First-principles data

- monoclinic Al2 Ge2 O7 in C2/c, No. 15: harmonic phonons in HSE06 (as a correction to r2SCAN's) lattice vibrational entropy at 298 K from HSE06 harmonic phonons 166 J/(mol K), CV (298 K, harmonic, HSE06) 183 J/(mol K), upper-to-lower edge frequency ratio of the lowest phonon band gap (HSE06, 1 if no gap) 1.09, highest Γ-point phonon frequency without LO-TO splitting (HSE06) 992 cm⁻¹, minimum phonon frequency ω_min from the HSE06 hybrid functional (negative if imaginary, otherwise 0) 0 cm⁻¹, wavenumber of the lowest-lying q = 0 optical phonon at the HSE06 level (negative for an unstable mode) 106 cm⁻¹
- tetragonal Cs2 F6 Mn1 Na1 in I4/mmm, No. 139: r2SCAN+U vibrational entropy at 50 K 35 J/(mol K), vibrational entropy at 100 K 104 J/(mol K), vibrational entropy at 200 K 224 J/(mol K), vibrational entropy at 298 K 309 J/(mol K), vibrational entropy at 600 K 473 J/(mol K), vibrational entropy at 1000 K 599 J/(mol K)
- cubic Fe1 Ga6 Y2 in Fm-3m, No. 225: PBEsol+DMFT (remark: doubtful: differences from other cells or methods may come from unequal k-meshes, smearings or other settings) coefficient of the T-linear term in the electronic heat capacity 29.637 mJ/(mol K²)
- orthorhombic Mo2 Ni3 P3 W1 in Amm2, No. 38: PBEsol+DMFT coefficient of the T-linear term in the electronic heat capacity 21.222 mJ/(mol K²)
- an amorphous solid of 37.5% Li, 12.5% P, 50.0% S by atoms: r2SCAN+rVV10 (remark: a learned potential made the glass) phonon contribution to the entropy at 300 K 3.09 k_B per atom, zero-point vibrational energy 49.8 meV per atom
- Y6SeO12 in R-3: r2SCAN heat capacity at 50 K and constant volume 44 J/(mol K), heat capacity at 100 K and constant volume 141 J/(mol K), heat capacity at 200 K and constant volume 291 J/(mol K), heat capacity at 298 K and constant volume 369 J/(mol K), heat capacity at 600 K and constant volume 443 J/(mol K), heat capacity at 1000 K and constant volume 462 J/(mol K)
- monoclinic Nb1 S4 Sn1 in C2/m, No. 12: PBEsol+DMFT coefficient of the T-linear term in the electronic heat capacity 9.000 mJ/(mol K²)
- EuPtSi in P213: r2SCAN heat capacity at 50 K and constant volume 32.1 J/(mol K), heat capacity at 100 K and constant volume 49.8 J/(mol K), heat capacity at 200 K and constant volume 63.9 J/(mol K), heat capacity at 298 K and constant volume 69.3 J/(mol K), heat capacity at 600 K and constant volume 73.2 J/(mol K), heat capacity at 1000 K and constant volume 74.4 J/(mol K)
- Pt9Si2Sb in P4/mmm: r2SCAN distance to the convex hull 262 meV per atom, atomisation energy per atom 5.48 eV per atom, electronic DOS g(EF) 0.49 per eV per atom, bare Sommerfeld coefficient 13.9 mJ/(mol K²), ρ 17.48 g/cm³, energy of formation including the spin-orbit interaction -0.202 eV per atom
- cubic Cr1 Nb3 O12 Sr4 in Im-3m, No. 229: r2SCAN+U distance to the convex hull 27 meV per atom, electronic DOS g(EF) 0.19 per eV per atom, bare Sommerfeld coefficient 8.8 mJ/(mol K²), ρ 5.68 g/cm³
- trigonal Ge1 Si1 V1 in P3212, No. 153: PBEsol+DMFT coefficient of the T-linear term in the electronic heat capacity 7.014 mJ/(mol K²)
- monoclinic Ge1 Te4 Zr4 in C2/m, No. 12: r2SCAN+rVV10 distance to the convex hull 18 meV per atom, atomisation energy per atom 5.26 eV per atom, electronic DOS g(EF) 0.41 per eV per atom, bare Sommerfeld coefficient 8.64 mJ/(mol K²), ρ 6.73 g/cm³, energy of formation including the spin-orbit interaction -1.032 eV per atom